Ba₂MgGa₂P₄ (space group C2/m)
functional: r²SCAN + SOC
valence spin splitting: 0.00 meV
valence spin splitting coefficient α: 0.00 eV Å
conduction spin splitting: 0.00 meV
conduction spin splitting coefficient α: 0.00 eV Å

YAg3Cl6 (space group R-3)
functional: r²SCAN + SOC
valence spin splitting: 0.00 meV
valence spin splitting coefficient α: 0.00 eV Å
conduction spin splitting: 0.00 meV
conduction spin splitting coefficient α: 0.00 eV Å

La3Cd2Sb3O14 (space group R-3m)
functional: r²SCAN + SOC
valence spin splitting: 0.00 meV
valence spin splitting coefficient α: 0.00 eV Å
conduction spin splitting: 0.00 meV
conduction spin splitting coefficient α: 0.00 eV Å

LiVCoAl (space group F4̄3m)
functional: r²SCAN + SOC
valence spin splitting: 2 meV
conduction spin splitting: 0.00 meV

Tl₅LaCl₈ (space group I4̄)
functional: r²SCAN + SOC
valence spin splitting: 14 meV
conduction spin splitting: 56 meV
conduction spin splitting coefficient α: 0.40 eV Å

Na₂InAlTe₄ (space group I4̄)
functional: r²SCAN + SOC
valence spin splitting: 12 meV
valence spin splitting coefficient α: 0.24 eV Å
conduction spin splitting: 0.00 meV
conduction spin splitting coefficient α: 0.10 eV Å

Ba₂TiSe₄ (space group Pnma)
functional: r²SCAN + SOC
valence spin splitting: 0.00 meV
valence spin splitting coefficient α: 0.00 eV Å
conduction spin splitting: 0.00 meV
conduction spin splitting coefficient α: 0.00 eV Å

C₉H₁₁Br₂NO₂ (space group P1̄)
functional: r²SCAN + SOC
valence spin splitting: 0.00 meV
valence spin splitting coefficient α: 0.00 eV Å
conduction spin splitting: 0.00 meV
conduction spin splitting coefficient α: 0.00 eV Å

Cs₄Au₂BiP (space group Amm2)
functional: r²SCAN + SOC
valence spin splitting: 0.00 meV
valence spin splitting coefficient α: 0.15 eV Å
conduction spin splitting: 8 meV
conduction spin splitting coefficient α: 0.21 eV Å

Ba₂BiI (space group R3̄m)
functional: r²SCAN + SOC
valence spin splitting: 0.00 meV
valence spin splitting coefficient α: 0.00 eV Å
conduction spin splitting: 0.00 meV
conduction spin splitting coefficient α: 0.00 eV Å

C₃₀H₃₉N₃O₇ (space group P1)
functional: r²SCAN + SOC
valence spin splitting: 0.00 meV
conduction spin splitting: 0.00 meV

Fr₂LiGa₃F₁₂ (space group R3̄m)
functional: r²SCAN + SOC
valence spin splitting: 0.00 meV
valence spin splitting coefficient α: 0.00 eV Å
conduction spin splitting: 0.00 meV
conduction spin splitting coefficient α: 0.00 eV Å

C26H32Cd2N6O12 (space group P-1)
functional: r²SCAN + SOC
valence spin splitting: 0.00 meV
valence spin splitting coefficient α: 0.00 eV Å
conduction spin splitting: 0.00 meV
conduction spin splitting coefficient α: 0.00 eV Å

K₂CeMgS₄ (space group P2/m)
functional: r²SCAN + SOC
valence spin splitting: 0.00 meV
valence spin splitting coefficient α: 0.00 eV Å
conduction spin splitting: 0.00 meV
conduction spin splitting coefficient α: 0.00 eV Å

Bi₃In₅S₁₂ (space group C2/m)
functional: r²SCAN + SOC
valence spin splitting: 0.00 meV
valence spin splitting coefficient α: 0.00 eV Å
conduction spin splitting: 0.00 meV
conduction spin splitting coefficient α: 0.00 eV Å

AuSbO₄ (space group Cc)
functional: r²SCAN + SOC
valence spin splitting: 150 meV
conduction spin splitting: 0.00 meV
conduction spin splitting coefficient α: 0.15 eV Å

Ba(ClO4)2·3H2O (space group P63/m)
functional: r²SCAN + SOC
valence spin splitting: 0.00 meV
valence spin splitting coefficient α: 0.00 eV Å
conduction spin splitting: 0.00 meV
conduction spin splitting coefficient α: 0.00 eV Å

C₇H₁₂Li₂O₁₁S (space group P1̄)
functional: r²SCAN + SOC
valence spin splitting: 0.00 meV
valence spin splitting coefficient α: 0.00 eV Å
conduction spin splitting: 0.00 meV
conduction spin splitting coefficient α: 0.00 eV Å

Sr₂CaMoN₄ (space group Pmn2₁)
functional: r²SCAN + SOC
valence spin splitting: 0.00 meV
conduction spin splitting: 1 meV

AuInSe2 (space group P-421m)
functional: r²SCAN + SOC
valence spin splitting: 34 meV
valence spin splitting coefficient α: 0.37 eV Å
conduction spin splitting: 1 meV

FrCa₂Ta₃O₁₀ (space group P4/mmm)
functional: r²SCAN + SOC
valence spin splitting: 0.00 meV
valence spin splitting coefficient α: 0.00 eV Å
conduction spin splitting: 0.00 meV
conduction spin splitting coefficient α: 0.00 eV Å

BaMgSe₂ (space group Cmcm)
functional: r²SCAN + SOC
valence spin splitting: 0.00 meV
valence spin splitting coefficient α: 0.00 eV Å
conduction spin splitting: 0.00 meV
conduction spin splitting coefficient α: 0.00 eV Å

Ba₂ZnSbAs (space group P2₁/m)
functional: r²SCAN + SOC
valence spin splitting: 0.00 meV
valence spin splitting coefficient α: 0.00 eV Å
conduction spin splitting: 0.00 meV
conduction spin splitting coefficient α: 0.00 eV Å

Sr₃In₂Cl₈ (space group C2/m)
functional: r²SCAN + SOC
valence spin splitting: 0.00 meV
valence spin splitting coefficient α: 0.00 eV Å
conduction spin splitting: 0.00 meV
conduction spin splitting coefficient α: 0.00 eV Å

KNpO4 (space group P21/c)
functional: r²SCAN + SOC
valence spin splitting: 0.00 meV
valence spin splitting coefficient α: 0.00 eV Å
conduction spin splitting: 0.00 meV
conduction spin splitting coefficient α: 0.00 eV Å

Rb₂CuAuBr₂Cl₄ (space group I4/mmm)
functional: r²SCAN + SOC
valence spin splitting: 0.00 meV
valence spin splitting coefficient α: 0.00 eV Å
conduction spin splitting: 0.00 meV
conduction spin splitting coefficient α: 0.00 eV Å

CaY2Ge4O12 (space group Cmme)
functional: r²SCAN + SOC
valence spin splitting: 0.00 meV
valence spin splitting coefficient α: 0.00 eV Å
conduction spin splitting: 0.00 meV
conduction spin splitting coefficient α: 0.00 eV Å

CaY₂F₈ (space group C2/m)
functional: r²SCAN + SOC
valence spin splitting: 0.00 meV
valence spin splitting coefficient α: 0.00 eV Å
conduction spin splitting: 0.00 meV
conduction spin splitting coefficient α: 0.00 eV Å

La₂HgS₄ (space group C2/m)
functional: r²SCAN + SOC
valence spin splitting: 0.00 meV
valence spin splitting coefficient α: 0.00 eV Å
conduction spin splitting: 0.00 meV
conduction spin splitting coefficient α: 0.00 eV Å

KSr₂NbO₅ (space group Immm)
functional: r²SCAN + SOC
valence spin splitting: 0.00 meV
valence spin splitting coefficient α: 0.00 eV Å
conduction spin splitting: 0.00 meV
conduction spin splitting coefficient α: 0.00 eV Å

SrZrTeO₆ (space group P3̄1c)
functional: r²SCAN + SOC
valence spin splitting: 0.00 meV
valence spin splitting coefficient α: 0.00 eV Å
conduction spin splitting: 0.00 meV
conduction spin splitting coefficient α: 0.00 eV Å

lithium trivanadate (LiV₃O₈) (space group P2₁/m)
functional: r²SCAN + SOC
valence spin splitting: 0.00 meV
valence spin splitting coefficient α: 0.00 eV Å
conduction spin splitting: 0.00 meV
conduction spin splitting coefficient α: 0.00 eV Å